{"compound": "NaPSe2", "space_group": "R3m", "method": "DFT (PBEsol)", "volume of the conventional unit cell (hexagonal axes) [Å³]": 254.4, "number of atoms in the cell": 12}
{"compound": "rhombohedral BaRuF6", "space_group": "R-3, #148", "method": "r²SCAN+rVV10", "unit cell volume (hexagonal axes) [Å³]": 330.2, "number of formula units Z": 3, "volume per atom [Å³]": 13.76}
{"compound": "In6GaBi", "space_group": "P4/mmm", "method": "BLYP", "unit-cell volume (Z = 1) [Å³]": 251.9, "volume per atom [Å³]": 31.49}
{"compound": "YBiO2I2", "space_group": "P4mm", "method": "MACE-MPA-0+D3(BJ) (machine-learned potential)", "cell volume V [Å³]": 143.9, "number of atoms in the cell": 6}
{"compound": "Hf2Nb4B2C3", "space_group": "C2", "method": "PET-OMat-S (machine-learned potential)", "unit cell volume [Å³]": 290.4, "number of formula units Z": 2}
{"compound": "tetragonal Y2SbSe", "space_group": "P4/mmm, #123", "method": "MS-B86bl", "conventional cell volume (4 atoms) [Å³]": 108.5, "volume per atom [Å³]": 27.11}
{"compound": "cubic Cs2RbInF6", "space_group": "Fm-3m, #225", "method": "PET-MAD-S 1.6 (machine-learned potential)", "cell volume V [Å³]": 844.1, "number of formula units Z": 4}
{"compound": "orthorhombic CuHg", "space_group": "Pnma, #62", "method": "r2SCAN meta-GGA", "cell volume V (Z = 8) [Å³]": 266.2, "volume per atom [Å³]": 16.64}